First-principles data

crystal & symmetry & theory & remark & result \\
\hline
Sb₂SeS₂ & Pnma & r2SCAN+rVV10 & - & average volume per atom 25.4 Å³/atom \\
elpasolite-type Rb₂NaAlF₆ & - & DFT-r2SCAN & - & formation energy per atom -3.46 eV atom⁻¹ \\
BiCrO₄ & Cmmm & r2SCAN+U shifted to the HSE06 gap & - & static index of refraction (electronic only) 2.40; ε_inf 5.78; real refractive index (589 nm) 2.62; optical birefringence (λ → ∞) 0.185; birefringence value (Δn) at λ = 589 nm 0.213; direct-transition absorption onset at α = 1 × 10⁴ cm⁻¹ 2.47 eV \\
Ca2RuGa & R3m & r2SCAN+rVV10 & - & EFG tensor eigenvalue Vzz for Ga 11.8 ×10²¹ V/m²; EFG asymmetry parameter η at the Ga site 0.00 \\
fluorophenol (C₆H₅OF) & P2₁ & r2SCAN+rVV10 shifted to the HSE06 gap & - & static index of refraction (electronic only) 1.75; ε_inf 3.05; real refractive index (589 nm) 1.79; optical birefringence (λ → ∞) 0.276; birefringence value (Δn) at λ = 589 nm 0.305; Abbe value 25 \\
K₃Er₂YS₆ & C2/m & r2SCAN+rVV10 & - & EFG tensor eigenvalue Vzz for Y 2.08 ×10²¹ V/m²; EFG asymmetry parameter η at the Y site 0.01 \\
lithium hexafluorostannate (Li₂SnF₆) & P4₂/mnm & DFT-r2SCAN & - & average atomic basin volume of lithium from Bader analysis 3.0 Å³; average atomic basin volume of tin from Bader analysis 9.2 Å³; average atomic basin volume of fluorine from Bader analysis 14.2 Å³ \\
NpS & Fm-3m & DFT-HSE06 & - & average volume per atom 21.3 Å³/atom \\
Pd₆PtGa₂ & Fmmm & DFT-r2SCAN & - & ratio of absorption cross-section to particle volume for a small sphere suspended in water at wavelengths of 400 to 700 nm 20 μm²/μm³; ratio of absorption cross-section to particle volume for a small sphere suspended in water at wavelengths of 700 to 1350 nm 4.3 μm²/μm³ \\
Cs3NaPu2Br9 & P-3m1 & r2SCAN+rVV10 & - & saturation magnetisation μ_0M_s 0.23 T; spin polarisation at the Fermi level 100 % \\
Mg₆In₂Ga & C2/m & DFT-r2SCAN & - & electron population outside the atomic regions per formula unit 0.05 \\
CuWO3F2 & P21/m & PBEsol+U & - & ε_inf 3.98; ionic dielectric constant ε_ion 9.90; optical refractive index 1.99; birefringence Δn 0.226; electronic zero-frequency reflectivity R(0) 0.110; electronic dipole polarizability 10.7 Å³ per formula unit \\
ordered RhGa₀.₈Al₀.₂ & P4/mmm & DFT-r2SCAN & - & mean interband ε″ (800–2500 nm) 19 \\
C₂₅H₃₁O₂Rh & P1 & r2SCAN+rVV10 & - & rhodium 4d occupation number per atom 7.8; normalized first moment of the occupied Rh 4d projected density of states about the VBM -1.27 eV; hydrogen 1s occupation number per atom 0.7; normalized first moment of the occupied H 1s projected density of states about the VBM -5.58 eV; carbon 2p occupation number per atom 2.8; normalized first moment of the occupied C 2p projected density of states about the VBM -5.16 eV \\
FePd₃Pt₄ & C2/m & DFT-r2SCAN & - & average atomic basin volume of iron from Bader analysis 10.2 Å³; average atomic basin volume of palladium from Bader analysis 14.5 Å³; average atomic basin volume of platinum from Bader analysis 16.3 Å³ \\
hafnium (Hf) & P6₃/mmc & DFT-r2SCAN & - & 1D u_rms(Hf) at 298 K 0.080 Å \\
BaO₂(001) covered by ZrH₂(112) & - & r2SCAN+rVV10 & - & shortest nearest-neighbor distance across the interface 1.80 Å; interface dipole barrier -1.40 eV \\
Y3Ag5Al6 & Immm & DFT-r2SCAN & - & ratio of absorption cross-section to particle volume for a small sphere suspended in water at wavelengths of 400 to 700 nm 18 μm²/μm³; ratio of absorption cross-section to particle volume for a small sphere suspended in water at wavelengths of 700 to 1350 nm 4.9 μm²/μm³ \\
V₂WMn₃ & P4/mmm & r2SCAN + spin-orbit coupling & - & orbital moment μL of V for spins parallel to the c axis -0.026 μ_B; μ_orb of V (spins ∥ a) -0.027 μ_B \\
Ca₂Cu₃O₅ & Immm & DFT-r2SCAN & - & formation energy relative to the convex hull 62 meV per atom; E_coh 4.71 eV atom⁻¹; crystallographic density Dx 5.20 g/cm^3 \\
Pd3Be on amorphous ZrO2 & - & DFT-r2SCAN & a learned potential made the glass; this method failed a lab check: effective work function on HfO₂ & eWF 4.585 eV \\
Ir2AuZn3 & P2/m & HISS & - & near-Fermi-level density of states (DOS, window half-width ≈ 0.4 eV) 0.148 states/eV per atom \\
Fm-3m TiN(100) on P-3m1 SrMg2N2(0001) & - & r2SCAN+rVV10 & - & shortest nearest-neighbor distance across the interface 1.99 Å; interface dipole barrier 0.959 eV \\
LaHfP₂ & R3̄m & DFT-r2SCAN & - & formation energy per atom -1.60 eV atom⁻¹ \\